{"compound": "HfZrTiNi2Pd2As4", "space_group": "#6", "method": "r²SCAN", "As 4p partial density of states at the Fermi level per eV per As atom": 0.075}
{"compound": "Pd9Sn2Te", "space_group": "P4/mmm", "method": "r²SCAN", "Pd 4d partial density of states at the Fermi level per eV per Pd atom": 0.29, "Sn 5s partial density of states at the Fermi level per eV per Sn atom": 0.041, "Sn 5p partial density of states at the Fermi level per eV per Sn atom": 0.23, "Te 5s partial density of states at the Fermi level per eV per Te atom": 0.047, "Te 5p partial density of states at the Fermi level per eV per Te atom": 0.90}
{"compound": "V6Rh12Zn", "space_group": "#148", "method": "r²SCAN", "V 3d partial density of states at the Fermi level per eV per V atom": 1.24, "Rh 4d partial density of states at the Fermi level per eV per Rh atom": 0.54, "Zn 3d partial density of states at the Fermi level per eV per Zn atom": 0.020}
{"compound": "WPd3Pt4", "space_group": "I4/mmm", "method": "r²SCAN", "W 5d partial density of states at the Fermi level per eV per W atom": 0.86, "Pd 4d partial density of states at the Fermi level per eV per Pd atom": 0.59, "Pt 5d partial density of states at the Fermi level per eV per Pt atom": 0.45}
{"compound": "Zr2V4Co3C3", "space_group": "#15", "method": "r²SCAN", "Zr 4d partial density of states at the Fermi level per eV per Zr atom": 0.38, "V 3d partial density of states at the Fermi level per eV per V atom": 0.60, "Co 3d partial density of states at the Fermi level per eV per Co atom": 0.40, "C 2p partial density of states at the Fermi level per eV per C atom": 0.063}
{"compound": "NiRh2Pd", "space_group": "#123", "method": "r²SCAN", "Ni 3d partial density of states at the Fermi level per eV per Ni atom": 1.21, "Rh 4d partial density of states at the Fermi level per eV per Rh atom": 1.24, "Pd 4d partial density of states at the Fermi level per eV per Pd atom": 0.62}
{"compound": "BaAg2BiSb", "space_group": "#129", "method": "r2SCAN+rVV10", "Ba 5d partial density of states at the Fermi level per eV per Ba atom": 0.20, "Ag 4d partial density of states at the Fermi level per eV per Ag atom": 0.072, "Bi 6s partial density of states at the Fermi level per eV per Bi atom": 0.039, "Bi 6p partial density of states at the Fermi level per eV per Bi atom": 0.51, "Sb 5s partial density of states at the Fermi level per eV per Sb atom": 0.009, "Sb 5p partial density of states at the Fermi level per eV per Sb atom": 0.44}
{"compound": "Rh3PtB", "space_group": "C2/m", "method": "r²SCAN", "Rh 4d partial density of states at the Fermi level per eV per Rh atom": 1.09, "Pt 5d partial density of states at the Fermi level per eV per Pt atom": 0.95, "B 2p partial density of states at the Fermi level per eV per B atom": 0.080}